| Formula | Space group | Method | Result |
|---|---|---|---|
| Cr2FeMn3O8 | R-3m | PBE+U | unit cell volume (hexagonal axes, Z = 3) 485.5 Å³ |
| Nb2HfPb3O9 | Cmmm | WC | unit cell volume 405.3 Å³; number of formula units Z 2 |
| ErPO4 | I41/amd | r2SCAN+rVV10 | unit cell volume (Z = 4) 276.2 Å³ |
| Sr2PI | P-3m1 | GGA-PBEsol | unit cell volume 135.8 Å³; number of atoms in the cell 4; volume per atom 33.95 Å³ |
| Zn2CaCs2Te4 | C2/m | PET-OMat-S (machine-learned potential) | unit cell volume 670.7 Å³; number of atoms in the cell 18 |
| CdSnCl4 | C2/m | rev-vdW-DF2 | unit cell volume (12 atoms) 327.8 Å³ |
| ZrTi2PbS6 | P4/mmm | GGA-PBE | unit cell volume 205.0 Å³; number of atoms in the cell 10 |
| PdIr2Ba | R3m | HSE | unit cell volume (hexagonal axes) 275.7 Å³; number of formula units Z 3 |
| Cs3BiO4 | P-421c | GGA-PBE | unit cell volume (16 atoms) 447.8 Å³ |
| 19H-SiC | P3m1 | r²SCAN | unit cell volume (Z = 19) 392.3 Å³ |
| Cu3RhSr2Ge4 | P-4m2 | r²SCAN | unit cell volume (Z = 1) 185.4 Å³ |
| luzonite Ga3AlAs4 | - | GFN1-xTB (tight binding) | unit cell volume (8 atoms) 186.9 Å³ |
| orthorhombic CuSrO2 | - | vdW-DF-cx | unit cell volume (16 atoms) 225.9 Å³; volume per atom 14.12 Å³ |
| Ga3Rh6ZrHf2 | Immm | r2SCAN+SOC | unit cell volume 368.5 Å³; number of formula units Z 2 |
| millerite (NiS) | R3m | r²SCAN | unit cell volume (hexagonal axes, 18 atoms) 244.4 Å³; volume per atom 13.58 Å³ |
| CuIrMg3 | Cmcm | GGA-PBEsol | unit cell volume 322.8 Å³; number of formula units Z 4 |